Calculated properties

| formula | symmetry | method | remark | magnetic moment [μB per formula unit] |
|---|---|---|---|---|
| LuFeNO | P4/mmm | M06-SX | another spin order may be lower | 4.0 |
| hematite (ferric oxide) | - | r2SCAN | - | 0.00 |
| FeCoB2 | Amm2 | r2SCAN | doubtful | 0.50 |
| zinc peroxide | Pa-3 | r2SCAN+rVV10 | - | 0.00 |
| corundum-type chromia | - | r2SCAN+U | - | 0.00 |
| melilite-type Sm2Be2SiO7 | - | HSE06 | 4f moments left out | 0.00 |
| cesium tungstate | Pnma | r2SCAN | - | 0.00 |
| Na2IrNi | R3m | vdW-DF2 | another spin order may be lower | 1.04 |